Task: estimate the r2SCAN result for tetragonal Al3 Mn1 (P4$_{2}$/mnm).
Answer: bulk modulus K 92 GPa

Task: estimate the r2SCAN result for tetragonal Pd5 Si1 Zr1 (P4/mmm).
Answer: bulk modulus K 183 GPa

Q: What does r2SCAN give for tetragonal Pd4 Pt4 Rh1 (I4/mmm)?
A: The bulk modulus K is 222 GPa.

Q: What does r2SCAN+U give for LiVSi2O6 (C2/c)?
A: The bulk modulus K is 133 GPa.

Q: What does r2SCAN+rVV10 give for orthorhombic Ge2 Ir1 Ni1 Sr2 (Ibam)?
A: The bulk modulus K is 34 GPa.

Q: What does r2SCAN give for tetragonal Hf1 N2 Sc1 (P4/mmm)?
A: The bulk modulus K is 252 GPa.

Q: What does r2SCAN give for CrCoIr2 (Cmcm)?
A: The bulk modulus K is 234 GPa.

Q: What does r2SCAN give for cubic Cd3 Zr1 (Pm$\bar{3}$m)?
A: The bulk modulus K is 86 GPa.